Calculated properties

compound; space group; system; theory; result; observed
orthorhombic DyBO3; #19; -; DFT (r2SCAN); "ρ_calc 6.30 g/cm^3; energy above the convex hull of competing phases 41 meV/atom"; DyBO3 (χ-DyBO3 (triclinic), P-1): density = 7.113 g/cm³ (polymorph made under high pressure)
monoclinic Na4Zn2Sn3O10; #8; -; DFT (r2SCAN); "ρ_calc 5.20 g/cm^3; energy above the convex hull of competing phases 58 meV/atom; cohesive energy 4.19 eV/atom"; -
β-GaSe; -; -; vdW-DF-cx; ΔE_f -0.55 eV/atom; GaSe (phase not stated): formation enthalpy = -35 kcal/mol (298 K, combustion calorimetry)
white tin (Sn); -; at 1 GPa; DFT (PBEsol); minimum optical phonon frequency ω_min at the Γ point (imaginary modes negative) 45.52 cm⁻¹; -
monoclinic Na2CdSnO4; #10; -; DFT (r2SCAN); "Fröhlich polaron coupling constant α_e of conduction-band electrons 1.78; large electron polaron binding energy 96.5 meV; dimensionless Fröhlich parameter α (holes) 7.24; average LO phonon energy 53 meV; high-frequency dielectric constant ε_∞ used in the polaron model 3.61; static dielectric constant ε_0 in the Fröhlich polaron model 11.7"; -
LuAu2; I4/mmm; on the lattice of ScAu2; CHGNet 0.3.0 (machine-learned potential); "stiffness matrix element C44 27.83 GPa; Poisson's ratio from the Hill-averaged bulk and shear moduli 0.427"; -
Ca2GeO4; Pnma; -; DFT (r2SCAN); "ρ_calc 3.56 g/cm^3; energy above the convex hull of competing phases -34 meV/atom; cohesive energy 5.58 eV/atom"; density = 3.53 g/cm³ (γ, olivine type)
rhombohedral NaAsP2Se6; #146; -; DFT (r2SCAN); ΔE_f -0.35 eV/atom; -